Calculated properties

Compound, Symmetry, Functional, Result
Ge1 La8 Si7, #8, HSE06, volume of the unit cell 826.2 Å³; number of formula units Z 2
Ti2Co4AlIr, P4/mmm, MACE-MPA-0 (machine-learned potential), volume of the unit cell (8 atoms) 99.97 Å³
As1 Ni2 Sb1, #8, GGA-PBEsol, volume of the unit cell 368.4 Å³; number of formula units Z 6
Cu3 Mg2 O6 Zn1, #6, r²SCAN+rVV10, volume of the unit cell 116.2 Å³; number of atoms in the cell 12